Formula	Space group	Functional	Result
RhSr	R-3m	r2SCAN+rVV10	E_hull 48 meV atom⁻¹; cohesive energy E_c 4.06 eV atom⁻¹; D(E_F) 0.86 per eV per atom; γ_bare 4.06 mJ/(mol K²); density ρ 4.87 g/cc
Ti3Cu2AgS8	R-3m	PBEsol+DMFT	γ 17.28 mJ/(mol K²)
PtZn₂O₄	Imma	DFT-r2SCAN	constant-volume heat capacity (Cv, 50 K) 21.0 J/(mol K); constant-volume heat capacity (Cv, 100 K) 54.6 J/(mol K); constant-volume heat capacity (Cv, 200 K) 105.0 J/(mol K); constant-volume heat capacity (Cv, 298 K) 133.7 J/(mol K); constant-volume heat capacity (Cv, 600 K) 162.4 J/(mol K); constant-volume heat capacity (Cv, 1000 K) 170.1 J/(mol K)
La₄GeSb₂Se	P2/m	r2SCAN+rVV10	E_hull 19 meV atom⁻¹; cohesive energy E_c 5.24 eV atom⁻¹; D(E_F) 0.12 per eV per atom; γ_bare 2.32 mJ/(mol K²); density ρ 6.14 g/cc; SOC-corrected formation energy -1.588 eV atom⁻¹
ruthenium monosulfide (RuS)	P4/nmm	PBEsol+DMFT	γ 1.654 mJ/(mol K²)
Ga₂FeLa₆	P-62m	DFT-r2SCAN	E_hull 56 meV atom⁻¹; cohesive energy E_c 4.05 eV atom⁻¹; D(E_F) 0.68 per eV per atom; γ_bare 14.49 mJ/(mol K²); density ρ 6.44 g/cc
ordered Hf₀.₅Zr₀.₅VS₂Se₂	C2/m	PBEsol+DMFT	γ 38.652 mJ/(mol K²)
GaInCa₃	Cmcm	DFT-r2SCAN	E_hull 74 meV atom⁻¹; cohesive energy E_c 2.72 eV atom⁻¹; D(E_F) 0.41 per eV per atom; γ_bare 4.80 mJ/(mol K²); density ρ 3.41 g/cc
Ga₄Mg₃Y₂	Cmce	DFT-r2SCAN	E_hull 113 meV atom⁻¹; cohesive energy E_c 3.15 eV atom⁻¹; D(E_F) 0.43 per eV per atom; γ_bare 9.09 mJ/(mol K²); density ρ 4.68 g/cc
Ta3Ru2	P4/mmm	DFT-r2SCAN	E_hull 62 meV atom⁻¹; cohesive energy E_c 7.61 eV atom⁻¹; D(E_F) 0.80 per eV per atom; γ_bare 9.40 mJ/(mol K²); density ρ 15.29 g/cc; SOC-corrected formation energy -0.331 eV atom⁻¹
protactinium diphosphide (PaP2)	P4/nmm	DFT-r2SCAN	E_hull 6 meV atom⁻¹; cohesive energy E_c 5.55 eV atom⁻¹; D(E_F) 0.55 per eV per atom; γ_bare 3.87 mJ/(mol K²); density ρ 8.29 g/cc; SOC-corrected formation energy -1.185 eV atom⁻¹
Zn₂Pt₉Sb	P4/mmm	DFT-r2SCAN	E_hull 17 meV atom⁻¹; cohesive energy E_c 5.04 eV atom⁻¹; D(E_F) 0.59 per eV per atom; γ_bare 16.7 mJ/(mol K²); density ρ 18.1 g/cc; SOC-corrected formation energy -0.297 eV atom⁻¹